Simulation summary

crystal  symmetry  method  hull distance [meV/atom]  E_coh [eV per atom]  N(EF) [per eV per atom]  bare Sommerfeld coefficient [mJ/(mol K²)]  theoretical density [g/cm^3]  SOC-corrected formation energy [eV per atom]
Y8AsTe4S3  R-3m  r²SCAN+rVV10  32  5.47  0.27  10.2  5.72  -1.896